DFT results

vdW-DF run on orthorhombic PbCaO2 (Pnma, no. 62), at 8 GPa finished: V/N = 16.3 Å³ per atom
MACE-MPA-0 (machine-learned potential) run on orthorhombic Pb4TiRuO8 (Cmmm, no. 65) finished: V/N = 14.4 Å³ per atom